We ran DFT (PBEsol) on Zr$_{5}$Ta$_{3}$C$_{4}$ (#8) (remark: doubtful: the cell and its end members may not have kept one structure) and found that its ΔE$_{mix}$ vs. P$\bar{3}$m1 Ta$_{2}$C and P$\bar{3}$m1 Zr$_{2}$C is 32.00 meV per atom.